First-principles data

- Mg7Ga (space group I4/mmm): DFT (r2SCAN) reflectance (450 nm) 87 %, reflectance (550 nm) 87 %, reflectance (633 nm) 88 %, reflectance (650 nm) 88 %
- Zr4Ti3Co2 (space group C2/m): DFT (r2SCAN) reflectance (450 nm) 54 %, reflectance (550 nm) 56 %, reflectance (633 nm) 58 %, reflectance (650 nm) 58 %
- Sc4Pd7Ga6 (space group Im-3m): DFT (r2SCAN) reflectance (450 nm) 40 %, reflectance (550 nm) 45 %, reflectance (633 nm) 56 %, reflectance (650 nm) 57 %
- ScZr5In2 (space group Pbam): DFT (r2SCAN) reflectance (450 nm) 51 %, reflectance (550 nm) 57 %, reflectance (633 nm) 61 %, reflectance (650 nm) 61 %
- CrB-type YGe: DFT (r2SCAN) reflectance (450 nm) 44 %, reflectance (550 nm) 41 %, reflectance (633 nm) 39 %, reflectance (650 nm) 39 %
- Ti2AgN (space group Pmmn): DFT (r2SCAN) reflectance (450 nm) 48 %, reflectance (550 nm) 51 %, reflectance (633 nm) 56 %, reflectance (650 nm) 58 %
- V2MoSn (space group P4/mmm): DFT (r2SCAN) reflectance (450 nm) 54 %, reflectance (550 nm) 56 %, reflectance (633 nm) 56 %, reflectance (650 nm) 56 %
- SrSc2Ir9 (space group R-3m): DFT (r2SCAN) reflectance (450 nm) 62 %, reflectance (550 nm) 65 %, reflectance (633 nm) 65 %, reflectance (650 nm) 66 %